First-principles data

Al6Ga4InScN12 (P1)
functional: MACE-MPA-0 (machine-learned potential)
unit cell volume: 280.2 Å³
number of atoms in the cell: 24

Co3Pt3Fe2 (P4mm)
functional: DFT-PBEsol
volume of the conventional unit cell: 100.2 Å³
number of atoms in the cell: 8

BiSnAu2 (Amm2)
functional: DFT-r2SCAN
unit-cell volume: 196.3 Å³
number of formula units Z: 2

InY4N5 (Immm)
functional: DFT-PBEsol
volume of the unit cell: 278.5 Å³
number of formula units Z: 2

TaInS2 (P63/mmc)
functional: r2SCAN+rVV10
unit cell volume (8 atoms): 160.6 Å³
volume per atom: 20.07 Å³

anatase TiO2 (I41/amd)
functional: PET-MAD-S 1.6 (machine-learned potential)
volume of the unit cell (Z = 4): 136.1 Å³
volume per atom: 11.34 Å³

Y5HfN6 (C2/m)
functional: DFT-PBEsol
unit-cell volume: 328.3 Å³
number of formula units Z: 2

ZrNbO4 (Pmc21)
functional: MACE-MPA-0 (machine-learned potential)
unit cell volume: 140.0 Å³
number of atoms in the cell: 12

K2LiYI6 (Fm-3m)
functional: WC
cell volume V: 1608 Å³
number of atoms in the cell: 40

Ru3LaSi2 (P6/mmm)
functional: SevenNet-l3i5 (machine-learned potential)
volume of the conventional unit cell: 101.7 Å³
number of atoms in the cell: 6
volume per atom: 16.94 Å³

Be2MoC2 (P-3m1)
functional: DFT-PBE
volume of the unit cell: 41.10 Å³
number of formula units Z: 1

HfZrCSi (P4/mmm)
functional: SevenNet-0 (machine-learned potential)
conventional cell volume (Z = 1): 66.63 Å³